Computed values

| Crystal | Space group | Case | Method | Remark | Result |
|---|---|---|---|---|---|
| YSc6InSiN7 | P1 | pair in the far arrangement | PET-OMat-S (machine-learned potential) | - | defect–defect interaction energy (negative if attractive) -1.957 eV |
| Au4Sn | I4/m | - | DFT (r2SCAN) | - | mean atomic volume 18.6 A^3/atom |
| K2Mn3(SO4)3(OH)2·2H2O | Cmc2_1 | - | r2SCAN+U | - | minimum H–O interatomic distance 0.97 Å; minimum S–O interatomic distance 1.47 Å; minimum Mn–O interatomic distance 2.12 Å; minimum K–O interatomic distance 2.85 Å |
| Cs5AgI4 | I4/mmm | - | r2SCAN+rVV10 | - | principal EFG component V_zz at the Ag site 0.20 ×10²¹ V/m²; quadrupole asymmetry parameter for silver 0.00 |
| LaCe3Pm2N6 | C2/m | - | DFT (r2SCAN) | - | ΔE_f -1.67 eV/atom |
| film of orthorhombic AgCu2PS4 (010) on hexagonal LiO (10-10) | - | - | r2SCAN+rVV10 with HSE06 band edges | - | valence band offset (AgCu2PS4 relative to LiO) -1.03 eV; conduction band offset (AgCu2PS4 relative to LiO) -2.90 eV |
| BiNbO4 | P-1 | at T = 300 K | DFT (r2SCAN) | - | lattice contribution to the thermal conductivity 1.9 W m⁻¹ K⁻¹; isotopically pure lattice thermal conductivity 1.9 W m⁻¹ K⁻¹; κ_ph with boundary scattering for 100 nm grains 1.6 W m⁻¹ K⁻¹; lattice heat diffusivity 0.79 mm²/s; isochoric heat capacity Cv 2.39 MJ/(m³ K); heat-capacity-weighted anharmonic phonon linewidth as a percentage of frequency 4.2 |
| Fe4Si | I4/m | (100) surface | DFT (r2SCAN) | - | surface energy per unit area 2.16 J m-2 |
| I-42d CuInTe2(001) on F-43m ZnTe(100), fit 2 | - | - | r2SCAN+rVV10 with dielectric-dependent hybrid r2SCAN band edges | not checked against measurements | valence band offset (CuInTe2 relative to ZnTe) 0.68 eV; conduction band offset (CuInTe2 relative to ZnTe) -0.84 eV |
| Mg2CrWO6 | P1 | - | hybrid DFT (HSE06) | - | calculated energy band gap 1.32 eV |
| Tb3Pt2In3 | P-62m | V_In⁰ | DFT (r2SCAN) | 4f moments left out | change in total cell magnetization due to one vacancy 0.00 μ_B |
| Al2CS | P-4m2 | Mg_Al | r2SCAN with HSE06 band edges | - | N_unpaired (q = 0) 1; N_unpaired (q = -1) 0.00 |